DFT results

[r2SCAN] Ca5PtAg4 [P4/mmm]: states at the Fermi level = 0.63 per eV per atom
[r2SCAN] monoclinic K₃Na₂CuF₉ [P2₁/m, #11]: states at the Fermi level = 0.43 per eV per atom
[r2SCAN+rVV10] orthorhombic BaGeP [Pmma, #51]: states at the Fermi level = 0.35 per eV per atom
[r2SCAN] hexagonal Mg₂Ni₃Ge [P6₃/mmc, #194]: states at the Fermi level = 0.39 per eV per atom
[r2SCAN] CaFeSi2 [P21/m]: states at the Fermi level = 0.39 per eV per atom
[r2SCAN] orthorhombic V₂RuGa [Immm, #71]: states at the Fermi level = 0.88 per eV per atom
[r2SCAN] Tm3Co2Ge4 [C2/m]: states at the Fermi level = 0.46 per eV per atom
[r2SCAN] ScZrPd6 [P4/mmm]: states at the Fermi level = 0.21 per eV per atom
[r2SCAN] YCu2Se3 [C2/m]: states at the Fermi level = 0.63 per eV per atom
[r2SCAN] tetragonal SrLa₂In₉ [P4/mmm, #123]: states at the Fermi level = 0.55 per eV per atom
[r2SCAN] orthorhombic TaCrGa [Imma, #74]: states at the Fermi level = 0.59 per eV per atom
[r2SCAN+rVV10] orthorhombic Ba₂Pd₂GaAl [Ibam, #72]: states at the Fermi level = 0.64 per eV per atom
[r2SCAN] tetragonal URh₆In [P4/mmm, #123]: states at the Fermi level = 0.71 per eV per atom
[r2SCAN] orthorhombic Hf₂BC [Cmcm, #63]: states at the Fermi level = 0.27 per eV per atom
[r2SCAN] tetragonal NbPd₉Sb₂ [P4/mmm, #123]: states at the Fermi level = 0.68 per eV per atom
[r2SCAN] monoclinic Ni₂Pt₃Cu₄ [C2/m, #12]: states at the Fermi level = 0.61 per eV per atom
[r2SCAN+rVV10] rhombohedral La₃Y₅Se₈ [R3̄m, #166]: states at the Fermi level = 0.50 per eV per atom
[r2SCAN] tetragonal Sr₂HfPd₃Sb₄ [P4̄m2, #115]: states at the Fermi level = 0.40 per eV per atom
[r2SCAN] Ta2V3Ru [R-3m]: states at the Fermi level = 0.69 per eV per atom
[r2SCAN] rhombohedral Zr₂AgZn₁₆ [R3m, #160]: states at the Fermi level = 0.22 per eV per atom
[r2SCAN] tetragonal YSc₃Ru₂ [P4/mmm, #123]: states at the Fermi level = 0.73 per eV per atom
[r2SCAN+rVV10] PdPt3In2Te6 [P-3m1]: states at the Fermi level = 0.34 per eV per atom
[r2SCAN] Rh2NiGa [Fm-3m]: states at the Fermi level = 0.84 per eV per atom
[r2SCAN] SrMgAlSn2 [I-4m2]: states at the Fermi level = 0.32 per eV per atom